{"compound": "YHfNi2Si2", "space_group": "P-6m2", "method": "r2SCAN", "unit cell volume [Å³]": 97.74, "number of atoms in the cell": 6, "volume per atom [Å³]": 16.29}
{"compound": "IrMo3Ta4", "space_group": "Pmmm", "method": "r2SCAN", "cell volume V [Å³]": 131.8, "number of formula units Z": 1}
{"compound": "HfBa2O4", "space_group": "I4/mmm", "method": "PBEsol", "conventional cell volume [Å³]": 229.3, "number of formula units Z": 2}
{"compound": "CuPS", "space_group": "Pnma", "method": "r2SCANh", "conventional cell volume (12 atoms) [Å³]": 207.5}
{"compound": "Pd4GeSb", "space_group": "Pnma", "method": "r2SCAN", "cell volume [Å³]": 391.9, "number of formula units Z": 4}
{"compound": "Pt3MoMg2", "space_group": "P4/mmm", "method": "r2SCAN+SOC", "unit-cell volume (Z = 1) [Å³]": 92.04, "volume per atom [Å³]": 15.34}
{"compound": "Zr2As", "space_group": "P-62m", "method": "optB88-vdW", "unit cell volume [Å³]": 180.2, "number of formula units Z": 3}
{"compound": "IrO2", "space_group": "P4_2/mnm", "method": "SevenNet-0 (machine-learned potential)", "volume of the unit cell [Å³]": 65.97, "number of formula units Z": 2}
{"compound": "Sb2Si3O9", "space_group": "P63/m", "method": "r2SCAN+rVV10", "conventional cell volume (28 atoms) [Å³]": 374.9}
{"compound": "Cu3SrSbO5", "space_group": "P222_1", "method": "r2SCAN", "unit-cell volume [Å³]": 556.0, "number of formula units Z": 4}
{"compound": "TiGdNaO4", "space_group": "Pbcm", "method": "r2SCAN", "cell volume V [Å³]": 353.4, "number of atoms in the cell": 28}
{"compound": "perovskite-type InSc3B", "method": "r2SCAN", "unit-cell volume (5 atoms) [Å³]": 102.6}